{"compound": "Ta32Se5S8", "space_group": "C2/m", "method": "r2SCAN+rVV10", "cell volume [Å³]": 1580, "number of atoms in the cell": 90}